DFT results

PET-OMAD-S (machine-learned potential) gives ScSbTe in P4/nmm a unit cell volume (Z = 2) of 147.2 Å³.
SevenNet-0 (machine-learned potential) gives ordered Zr₀.₅Ti₀.₅Si in P2₁/m a unit cell volume (8 atoms) of 131.4 Å³.
HSEsol gives CaMgRu₂O₆ in P312 (remark: not the ground state; doubtful) a unit cell volume of 118.2 Å³, a number of formula units Z of 1 and a volume per atom of 11.82 Å³.
r²SCAN predicts that ZnAlSbS in R3m has a unit cell volume (hexagonal axes) of 296.6 Å³, a number of atoms in the cell of 12 and a volume per atom of 24.71 Å³.
MACE-MPA-0 (machine-learned potential) predicts that Na5CuO2Te in P4/mmm has a unit cell volume (Z = 1) of 191.6 Å³.
rMS-RPBEl gives AuAg₂Zn in P4/mmm a unit cell volume of 65.70 Å³ and a number of atoms in the cell of 4.
HSE gives Ca₂Pt₃Au in R3̄m a unit cell volume (hexagonal axes) of 348.1 Å³ and a number of formula units Z of 3.
MACE-MPA-0 (machine-learned potential) predicts that TiCuAgF₈ in P3m1 has a unit cell volume of 149.4 Å³ and a number of formula units Z of 1.
HSE gives CsSnBr₃ (cesium tin bromide) in I4/mcm a unit cell volume of 795.3 Å³, a number of atoms in the cell of 20 and a volume per atom of 39.77 Å³.
SevenNet-0 (machine-learned potential) gives K₂MgH₄ in I4/mmm a unit cell volume of 223.4 Å³ and a number of formula units Z of 2.
r²SCAN predicts that Nb2CrMn in P4/mmm has a unit cell volume of 58.08 Å³ and a number of atoms in the cell of 4.
HSE06+D3 predicts that MoH3F3 in R3m has a unit cell volume (hexagonal axes, Z = 3) of 174.0 Å³.
MACE-MPA-0 (machine-learned potential) gives Nb2Ti3N5 in I4/mmm a unit cell volume (Z = 2) of 202.8 Å³.
GGA-PBE predicts that cubic rubidium borohydride in F4̄3m (remark: doubtful) has a unit cell volume of 348.1 Å³ and a number of atoms in the cell of 24.
PET-MAD-S 1.6 (machine-learned potential) predicts that In₂GaN₃ in I4/mmm has a unit cell volume (Z = 2) of 139.6 Å³.
GGA-PBE predicts that KCoF₃ (potassium cobalt fluoride) in P4/mmm has a unit cell volume of 69.10 Å³ and a number of atoms in the cell of 5.